DFT results

With HSE06, we obtain for SrAgTeCl (P4/nmm) a mean electron effective mass of 0.23 electron masses.

With r2SCAN+U+rVV10, we obtain for Fr2MnI6 (Fm-3m) an electrons per atom (filled shells, Mn 3d) of 5.3, a band centre from the Fermi level (filled shells, Mn 3d) of -4.14 eV, an electrons per atom (filled shells, I 5p) of 5.4 and a band centre from the Fermi level (filled shells, I 5p) of -1.45 eV.

Calculations on ZnSnPAs (I212121) with PET-MAD-S 1.6 (machine-learned potential) yield a formation energy of -0.3 eV per atom.

With r2SCAN, we obtain for the (0001) face of rhombohedral Al₂MgO₄ (R3̄m, #166) a surface energy of 0.1 J/m². As measured, Al2MgO4 (spinel, Fd-3m) has a mean surface energy of 1.8 J/m² (surface enthalpy, derived indirectly, oxide melt solution calorimetry).

With r2SCAN, we obtain for tetragonal AsBaCdF (P4/nmm, #129) (T = 300 K) a lattice thermal conductivity (a) of 3.6 W/(m K), a lattice thermal conductivity (b) of 3.6 W/(m K) and a lattice thermal conductivity (c) of 2.2 W/(m K).

Calculations on AgMnCl3 (R-3) with r2SCAN+U yield a formation energy of -1.2 eV per atom.

Calculations on Cs2Sb3O(PO4)3 (P-1) (at 300 K) with r2SCAN yield a lattice thermal conductivity within one 100 nm grain (a) of 0.50 W/(m K), a lattice thermal conductivity within one 100 nm grain (b) of 0.64 W/(m K) and a lattice thermal conductivity within one 100 nm grain (c) of 0.47 W/(m K).

With r2SCAN, we obtain for BaHfS3 (Pnma) a mean on site force constant (Ba) of 57 N/m, a mean on site force constant (Hf) of 166 N/m and a mean on site force constant (S) of 107 N/m.

Calculations on orthorhombic BaCaS₃Zn (Cmcm, #63) with r2SCAN yield an electron density of states mass of 0.54 m_e, an effective density of conduction states at 300 K of 9.9e+18 per cm³, a distance to the next conduction band of 0.35 eV, a hole mass of 1.2 m_e, a hole density of states mass of 1.9 m_e and an effective density of valence states at 300 K of 6.3e+19 per cm³.

Calculations on tetragonal HfN₂S₂Y₂ (I4/mmm, #139) with PBEsol yield a calculated smallest direct gap of 0.533 eV.

With r2SCAN+U, we obtain for trigonal CaCs₃Np₂O₉ (P3m1, #156) an electrons per atom (filled shells, Cs 5p) of 5.9, a band centre from the valence band top (filled shells, Cs 5p) of -6.06 eV, an electrons per atom (filled shells, Np 6d) of 1.7, a band centre from the valence band top (filled shells, Np 6d) of -3.02 eV, an electrons per atom (filled shells, Np 5f) of 3.5 and a band centre from the valence band top (filled shells, Np 5f) of -1.68 eV.

With r2SCAN, we obtain for monoclinic H₅O₈P₂Tl (C2/c, #15) a calculated least direct gap slope with log volume of -6.30 eV and a hydrostatic bulk modulus of 20.2 GPa.

Calculations on rock-salt CaTe (Fm-3m) (at 1.5 GPa) with r2SCAN yield an enthalpy relative to the NiAs type structure of -43.67 meV/atom.

With HSE06+D3, we obtain for orthorhombic CdHgTe₂ (Pna2₁, #33) a calculated band gap of 0.9 eV.

Calculations on cubic Cu₄SnZn (F4̄3m, #216) with r2SCAN, quasi-harmonic to first order yield a mean linear thermal expansion at 300 K by r2SCAN of 22.5 10⁻⁶/K, a mean Grüneisen parameter at 300 K by r2SCAN of 2.84 and a thermal pressure coefficient at 300 K by r2SCAN of 8.22 MPa/K.

Calculations on WReSSe3 (Pmn21) with rev-vdW-DF2 yield a formation energy of -0.4 eV per atom.

With r2SCAN, we obtain for the vacancy–vacancy complex (Va(Zn)–Va(Zn)) in SeZn (remark: v_Zn–v_Zn can rearrange into a lower defect) a transition level above valence band (-2/-3) of 0.99 eV and a transition level above valence band (-3/-4) of 1.84 eV.

Calculations on F diffusing interstitially in bulk 2H-MoS₂ (q = -1) with RPA+ on r2SCAN's orbitals (remark: r2SCAN's barrier changed by -0.11 eV from the smaller supercell to the larger, so it may not be converged in the cell's size; this method missed its lab check) yield a migration barrier (within the (0 0 1) plane) of 1.15 eV.

Calculations on HgMn4Br8 (R-3m) with r2SCAN+U+rVV10 yield a Curie Weiss temperature of 9.2 K.

Calculations on a (100)-oriented film of BaPt₂Zn₄ (with a thickness of about 8 Å, orientation given in the ordered crystal's own axes) with LDA yield a work function of 3.6 eV.

With PBEsol, we obtain for neutral antisite N on the Cu sublattice in tetragonal Ca₂CuN₂ (I4/mmm, #139) (25-atom simulation cell, with respect to the elemental phases) a formation energy of -0.9 eV.

Calculations on monoclinic AsLa₆Si₂Te₃ (C2/m, #12) with r2SCAN+rVV10 yield a width of hyperbolic range of 0.00 eV and a mean interband ε2 from 800 to 2500 nm of 5.4.

With r2SCAN+D4, we obtain for Cd substituting for Al (site 3 of 3) in Ga2Al3BAs6 (Cm) (1 in 18) a substitution energy of 1.5 eV.

With r2SCAN, we obtain for rhombohedral Ag₄CaLaMg₂ (R3̄m, #166) a volume of 23 Å³ per atom.